First-principles data

AgHg2AlTe4 (silver mercury aluminum telluride) (I-42m) | Boltzmann equation in the hybrid HSE06 | fractional contribution of the wave-like channel to κph at T = 300 K (BTE, HSE06 force constants) 6.19 % | ratio of largest to smallest principal lattice thermal conductivity at 300 K from the phonon Boltzmann equation at the HSE06 level 1.11 | phonon thermal conductivity κph in the direction where it is lowest, from the Boltzmann equation with HSE06 at 300 K 1.12 W/mK | HSE06-BTE average phonon linewidth normalized by frequency at 300 K 5.01 % | average lattice thermal conductivity at 300 K (HSE06) 1.21 W/mK